First-principles data

Mg1 P2 in No. 96; r²SCAN; n (E ⊥ c): 2.685; refractive index for light polarized along the c axis: 2.492
Ba2 Bi1 In1 Se5 in No. 36; r²SCAN; refractive index for polarisation parallel to the a-axis: 2.878; n (E ∥ b): 2.621; refractive index for light polarized along the c axis: 2.624
MgSb2F12 in C2; r²SCAN and r²SCAN+rVV10; refractive index for light polarized at θ = 9° from z and φ = 0° from x: 1.452; n (E ∥ b): 1.460; refractive index for light polarized at θ = 81° from z and φ = 180° from x: 1.460
Al1 La3 Mg1 S7 in No. 173; r²SCAN; n (E ⊥ c): 2.461; refractive index for light polarized along the c axis: 2.425
Al2GeO4 in Ama2; r²SCAN; refractive index for polarisation parallel to the a-axis: 1.773; n (E ∥ b): 1.703; refractive index for light polarized along the c axis: 1.816
Al1 Ni2 Sb1 Zr2 in No. 122; r²SCAN; n (E ⊥ c): 4.486; refractive index for light polarized along the c axis: 4.495